formula, method, remark, optical dielectric constant, static dielectric constant ε_0
"amorphous SiO2–BaO (84 mol% SiO2, 16 mol% BaO)", r²SCAN+rVV10, a learned potential made the glass, 2.37, 5.97
amorphous Ga2O3-doped In2O3 (19 mol% Ga2O3), r²SCAN+rVV10, a learned potential made the glass, 4.39, 18.7
"amorphous HfO2–Lu2O3 (90.7 mol% HfO2, 9.3 mol% Lu2O3)", r²SCAN+rVV10, a learned potential made the glass, 4.29, 18.4
amorphous Hf54Zr27Y10Si9 oxide, r²SCAN+rVV10, a learned potential made the glass, 4.25, 18.9
"amorphous ZnO–Ga2O3–SnO2 (55.8 mol% ZnO, 21.2 mol% Ga2O3, 23 mol% SnO2)", r²SCAN+rVV10, a learned potential made the glass, 3.99, 13.9
amorphous Al0.49Si0.32Hf0.19O1.28N0.32, r²SCAN+rVV10, a learned potential made the glass, 3.34, 10.5
amorphous Al18.18O63.64Zr18.18, r²SCAN+rVV10, a learned potential made the glass, 3.87, 16.7
amorphous Si0.51Ca0.49O0.77N0.49, r²SCAN+rVV10, a learned potential made the glass, 3.34, 11.7
amorphous Ge16As6Sb10S68 (at.%), r²SCAN+rVV10, a learned potential made the glass, 5.36, 8.10
amorphous Si0.7B0.23Ca0.07O1.34N0.31, r²SCAN+rVV10, a learned potential made the glass; the cells have voids, 2.50, 5.23
amorphous Hf16.67O66.67Ti16.67, r²SCAN+rVV10, a learned potential made the glass, 5.02, 24.2